Calculated properties

- Nb4PdIn [Cmmm]: PET-OMAD-S (machine-learned potential) cell volume 208.6 Å³, number of atoms in the cell 12
- ordered Mg0.75Zn0.25O [P4/mmm]: WC conventional cell volume 75.88 Å³, number of atoms in the cell 8
- PbZrO3 [P21/m]: DFT-HSE06 volume of the unit cell 139.5 Å³, number of formula units Z 2, volume per atom 13.95 Å³
- FeCr2BiO8 [P-3m1]: PBE+U unit cell volume (12 atoms) 176.9 Å³
- HfZrSi2O8 [I-4m2]: DFT-PBE unit cell volume (24 atoms) 266.8 Å³
- Tl2AsBi [I-42d]: SevenNet-0 (machine-learned potential) unit cell volume (Z = 4) 601.0 Å³, volume per atom 37.56 Å³
- ordered Sc0.5Al0.5N [P3m1]: DFT-PBE unit cell volume 50.33 Å³, number of atoms in the cell 4
- Ba2LaNbO6 [C2/m]: vdW-DF-cx cell volume V 320.8 Å³, number of formula units Z 2, volume per atom 16.04 Å³
- La2Pt4ZnAg3 [C222]: DFT-PBEsol unit cell volume 396.6 Å³, number of formula units Z 2
- Cs2Li2HfSe4 [C222]: PET-MAD-S 1.6 (machine-learned potential) cell volume V 571.4 Å³, number of atoms in the cell 18, volume per atom 31.75 Å³
- KRbF4 [Cmmm]: vdW-DF3-opt2 cell volume V 209.1 Å³, number of formula units Z 2
- Hf2V2CN2 [Imm2]: r²SCAN+SOC unit cell volume 164.2 Å³, number of atoms in the cell 14, volume per atom 11.73 Å³
- Ga3PAs2 [Immm]: DFT-HSE06 volume of the unit cell 218.4 Å³, number of atoms in the cell 12, volume per atom 18.20 Å³
- GeO2 [P6322]: DFT-PBE cell volume V (Z = 4) 219.7 Å³, volume per atom 18.31 Å³
- ordered Si0.375Ge0.625 [P-43m]: PET-OMat-S (machine-learned potential) conventional cell volume 179.1 Å³, number of atoms in the cell 8, volume per atom 22.39 Å³
- TiTcNiAl [F-43m]: MS2 unit cell volume (16 atoms) 213.6 Å³
- Au3Al [P-6m2]: DFT-r2SCAN unit-cell volume 68.51 Å³, number of atoms in the cell 4
- TaW2Ru [Pm]: optB86b-vdW conventional cell volume (Z = 1) 63.08 Å³
- ThSi2-type BaGe2: BEEF-vdW unit cell volume 351.5 Å³, number of atoms in the cell 12
- MoNi3 [Pmmn]: DFT-PBEsol unit-cell volume (8 atoms) 91.39 Å³
- CaHfNb2O8 [I-4m2]: rSCAN volume of the unit cell (Z = 2) 326.1 Å³
- Zr4C3N [P4/mmm]: PET-MAD-S 1.6 (machine-learned potential) unit cell volume 103.1 Å³, number of atoms in the cell 8, volume per atom 12.89 Å³
- Sr3CaAu [Pm-3m]: vdW-DF-cx volume of the conventional unit cell (Z = 1) 214.5 Å³
- Rb4NaNp3O12 [I4/mmm]: r²SCAN+U unit-cell volume (40 atoms) 650.0 Å³, volume per atom 16.25 Å³